Calculated properties

orthorhombic Cd2SeS (Pna21, #33); r2SCAN+rVV10; mass density: 5.23 g/cm³; decomposition energy ΔEd (compound minus competing phases): 2 meV per atom; E_coh: 2.86 eV per atom
C18H34Ge4S2 (P-1); r2SCAN+rVV10; formation energy from the elements: -0.1 eV per atom
orthorhombic Sn2SrBa3 (Ibam, #72); DFT-r2SCAN; elastic stiffness C11: 26.6 GPa; elastic stiffness C12: 16.0 GPa; elastic stiffness C13: 8.0 GPa; elastic stiffness C22: 44.8 GPa; elastic stiffness C23: 16.5 GPa; elastic stiffness C33: 35.2 GPa
orthorhombic SnIn3Mg2 (Fmmm, #69); DFT-r2SCAN; DOS at EF with SOC: 0.35 per eV per atom
Al5C3N (P63mc), C 1s core level; DFT-HSE06; core-level-to-VBM binding energy difference: 280.87 eV
NbIn5Al (Cmcm); DFT-r2SCAN; mass density: 7.00 g/cm³; E_coh: 3.21 eV per atom; D(EF): 0.48 per eV per atom
rhombohedral Pd6La2P (R-3m, #166); DFT-r2SCAN; cell volume per atom: 19 Å³/atom
hexagonal Al3Sc5La (P63/mcm, #193); DFT-r2SCAN; reflectivity at 450 nm: 50 %; reflectivity at 550 nm: 48 %; reflectivity at 633 nm: 50 %; reflectivity at 650 nm: 51 %
CaSn2Sb (P4/mmm), -4.5% biaxial strain in the (001) plane; PET-OMat-S (machine-learned potential); min. optical phonon freq. at Γ (imag. as negative): 25.70 1/cm
tetragonal YSi3 (I4/mmm, #139), Ru_{Y} (17-fold site), 1 of 8 replaced; DFT-PBEsol; D(E) averaged from about 0.4 eV below to about 0.4 eV above EF: 0.377 states/eV per atom
monoclinic Pt2Pd3Fe2 (C2/m, #12); r2SCAN + spin-orbit coupling; magnetic anisotropy constant K: 1.21 MJ/m³; E_MAE: 0.38 meV per magnetic atom; μ₀H_a: 3.2 T; hardness parameter κ: 1.28; theoretical (BH)_max: 185 kJ/m³; spin part of the magnetisation: 0.96 T
trigonal Zn2Cd6Se5Te3 (P3m1, #156); PET-OMAD-S (machine-learned potential); cell volume per atom: 29 Å³/atom
β-Si3N4, O_{i}-Mg_{Si} pair; DFT-r2SCAN (remark: Mg_Si–O_i can rearrange into a lower defect); binding energy (positive = bound) for Mg_{Si}^{1-} + O_{i}^{0} ⇌ (Mg_{Si}–O_{i})^{1-}: 0.95 eV; binding energy (positive = bound) for Mg_{Si}^{2-} + O_{i}^{0} ⇌ (Mg_{Si}–O_{i})^{2-}: 0.69 eV
orthorhombic SnPbSr2Li4 (Pmm2, #25); DFT-r2SCAN; Pb 6s electron count per atom (filled states): 1.7; mean energy of the filled lead 6s states measured from the Fermi level: -8.37 eV; Pb 6p electron count per atom (filled states): 4.4; mean energy of the filled lead 6p states measured from the Fermi level: -1.42 eV; Sn 5s electron count per atom (filled states): 1.6; mean energy of the filled tin 5s states measured from the Fermi level: -6.99 eV
hexagonal SrSb (P-62m, #189); r2SCAN+rVV10; root-mean-square displacement of Sr along one axis at 298 K: 0.107 Å; root-mean-square displacement of Sb along one axis at 298 K: 0.106 Å
orthorhombic Li2RbBO3 (Pnma, #62); r2SCAN+rVV10; incompressibility: 57 GPa